DFT results

DFT (r2SCAN) run on Sr3Sc4O9 (R3) finished: volume of the conventional unit cell (hexagonal axes) = 662.8 Å³, number of formula units Z = 3
DFT (r2SCAN) run on rocksaline MgWN2 finished: unit cell volume = 77.63 Å³, number of formula units Z = 2
DFT (r2SCAN) run on Sc5ZrN4 (C2/m) finished: cell volume V = 282.6 Å³, number of formula units Z = 2
r2SCAN+rVV10 run on Ru (Fm-3m) finished: unit cell volume (4 atoms) = 53.78 Å³
AM05 run on Sc2CdIn (Fm-3m) finished: unit-cell volume (Z = 4) = 343.5 Å³, volume per atom = 21.47 Å³
MACE-MPA-0 (machine-learned potential) run on AsNiO3 (R-3c) (remark: not the ground state; doubtful: it relaxed to a cell whose proportions differ from the given one's by over 8%) finished: volume of the unit cell (hexagonal axes, 30 atoms) = 341.3 Å³
hybrid DFT (HSE06) run on CaMgFe4O8 (P-31m) finished: cell volume V = 170.4 Å³, number of atoms in the cell = 14
SevenNet-0 (machine-learned potential) run on Zr3AlN (Cmcm) finished: volume of the unit cell (20 atoms) = 353.2 Å³